Computed values

TaRu(101) grown on PbTe(100) | r2SCAN+rVV10 (remark: this method failed a lab check: work of separation) | ideal work of separation (W_sep) 1.85 J/m^2
orthorhombic Sn2Pr in Cmmm | DFT-r2SCAN | C_abs/V of a small sphere in water (400–700 nm) 16 μm²/μm³ | C_abs/V of a small sphere in water (700–1350 nm) 5.2 μm²/μm³
monoclinic BiIn2YSeS3 in Pm | PET-OMAD-S (machine-learned potential) | Hill-averaged shear modulus GH 19.22 GPa | Young's modulus E in the Hill approximation 49.66 GPa | Hill-averaged Poisson ratio 0.292 | longitudinal sound speed in the polycrystalline material 3.393 km s⁻¹ | transverse sound velocity vt of the polycrystalline aggregate 1.839 km s⁻¹ | Debye temperature ΘD from the average sound velocity 207.1 K
rhombohedral ZnCuPtSr in R3m | DFT-HSE06 | C13 21.30 GPa | C33 86.99 GPa | C44 14.29 GPa | Hill-averaged Poisson ratio 0.312 | longitudinal sound speed in the polycrystalline material 3.472 km s⁻¹ | transverse sound velocity vt of the polycrystalline aggregate 1.815 km s⁻¹
NdOCl(001) grown on cubic C(100) | r2SCAN+rVV10 | ideal work of separation (W_sep) 0.478 J/m^2 | shortest film–substrate distance 2.91 Å | potential step due to the interface dipole 0.0312 eV
MnPd3Zn2 in P4/mmm | DFT-r2SCAN | magnitude of e²qQ/h at the Zn site 5.03 MHz | highest NQR transition frequency for Zn 1.51 MHz
monoclinic AlBa2GeP in P21/m | r2SCAN+rVV10 | energy above the ground-state hull 50 meV/atom | cohesion energy 4.03 eV atom⁻¹ | theoretical density 4.16 g/cm3
orthorhombic HgGeS in Pmmn | r2SCAN+rVV10 | Drude plasma frequency 1.14 eV | r.m.s. Fermi speed 4.75 ×10⁵ m/s | resistivity–mean free path product (ρλ) 187 ×10⁻¹⁶ Ω m² | minimum plasma frequency 0.98 eV | largest principal plasma frequency 1.33 eV | ρλ product along the best axis 146 ×10⁻¹⁶ Ω m²
monoclinic InNiMg4 in C2/c | DFT-r2SCAN | λ at the reflectance dip 600 nm | reflectance at the dip 70 %
orthorhombic Sn6SSe3Te2 in Pmm2 | DFT-r2SCAN | theoretical density 5.900 g/cm3 | avg. NN distance rNN 2.888 Å | lattice parameter along the a axis 4.274 Å | b-axis length 6.165 Å | unit-cell edge length c 13.21 Å | ⟨d⟩ from the Sn site to its 6 NNs 3.082 Å
Sc11Ni4Cu9 in Cmmm | DFT-r2SCAN | V/N 16 Å³/atom
Cu2Al2SeS3 in C2, Nd on Cu's site | r2SCAN with HSE06 band edges | emission linewidth at room temperature for hole capture by the +1 charge state 0.43 eV
cubic Bi12GeO20 in I23, with r2SCAN cell and atomic positions | G₀W₀@HSE06 | calculated Eg 4.2 eV; vs lab value: optical gap 3.0 eV (absorption edge, approximate)
trigonal CuBaO6I in P312, S atom occupying an O lattice site (SO), doped with 16.7% sulfur | optB88-vdW | calculated largest eigenvalue gap in the neighborhood of the Fermi level 2.236 eV | calculated ε(lowest unoccupied) − ε(highest occupied) 0.000 eV
C10H16 in P-421c | r2SCAN+rVV10 | nearest-neighbour C–H distance 1.10 Å
tetragonal In2Au2Ba in I4/mmm | PET-OMAD-S (machine-learned potential) | C44 22.90 GPa | Hill-averaged Poisson ratio 0.376 | longitudinal sound speed in the polycrystalline material 2.872 km s⁻¹ | transverse sound velocity vt of the polycrystalline aggregate 1.279 km s⁻¹ | Debye temperature ΘD from the average sound velocity 146.0 K
Ba3SnO5 in Immm, no spin | DFT-r2SCAN | V/N 18 Å³/atom
monoclinic InCuSrS3 in P21/m, negative charge carriers (e⁻) | HSE06 + spin-orbit coupling | Seebeck coefficient (1e+18 cm⁻³ doping, 600 K) -430 μV/K | Seebeck coefficient (1e+19 cm⁻³ doping, 600 K) -243 μV/K | Seebeck coefficient (1e+20 cm⁻³ doping, 600 K) -118 μV/K | Seebeck coefficient (1e+21 cm⁻³ doping, 600 K) -83 μV/K
Rb(H2SeO3)(HSeO3) in P212121 | AM05 | calculated smallest direct gap 4.38 eV; vs lab value: optical gap 4.84 eV (single crystal, 293 K, optical absorption edge)
tetragonal Pt4MgCa2Ge3 in P-4m2, (110) plane strained biaxially by -1% | DFT-r2SCAN | lattice parameter along the a axis 4.237 Å | unit-cell edge length c 10.57 Å | theoretical density 9.656 g/cm3 | avg. NN distance rNN 2.630 Å | min. Ge–1NN distance 2.425 Å | distance from Ge to its farthest first-shell neighbor 2.591 Å
zincblende beryllium sulfide in F-43m | PET-MAD-S 1.6 (machine-learned potential) | V/N 14 Å³/atom
rhombohedral In3Au4Y in R-3m | DFT-r2SCAN | elastic constant C11 141 GPa | elastic constant C12 81.7 GPa | elastic constant C13 74.4 GPa | elastic constant C33 67.5 GPa | elastic constant C44 5.5 GPa | elastic constant C14 -10.1 GPa
monoclinic CuSc2Ge2 in C2/m | DFT-r2SCAN | number of electrons in occupied 4p states per Ge atom 3.3 | EF-referenced center of mass of the occupied Ge 4p partial DOS -3.25 eV
Pt0.5Pd0.5S in P42/m, random-alloy phase | DFT-HSE06 | calculated smallest direct gap 1.17 eV | calculated bowing constant of the band gap 0.30 eV